Computed values

r2SCAN+rVV10 predicts that monoclinic Ba6Sb2PCl3 in C2/m has a volume of the conventional unit cell of 906.7 Å³, a number of formula units Z of 2 and a volume per atom of 37.78 Å³.
DFT (PBE) gives monoclinic GeTi3O8 in C2/m a volume of the unit cell (24 atoms) of 252.7 Å³.
PET-OMAD-S (machine-learned potential) predicts that orthorhombic BaAg2SnSe4 in I222 has a volume of the unit cell (16 atoms) of 435.1 Å³ and a volume per atom of 27.20 Å³.
r2SCAN meta-GGA predicts that rhombohedral Ir3Cu in R-3m has a cell volume (hexagonal axes) of 163.9 Å³ and a number of atoms in the cell of 12.
PBE+D4 gives zinc-blende ZnTe a volume of the unit cell of 225.8 Å³ and a number of formula units Z of 4.
vdW-DF-cx predicts that zinc-blende CdTe in F-43m has a unit-cell volume (Z = 4) of 278.5 Å³.
HSE12 predicts that Ta6Mo3W2Co in Immm has a unit-cell volume (24 atoms) of 389.4 Å³ and a volume per atom of 16.22 Å³.
rev-vdW-DF2 gives monoclinic KOsOBr4 in C2/m a unit-cell volume of 352.2 Å³ and a number of atoms in the cell of 14.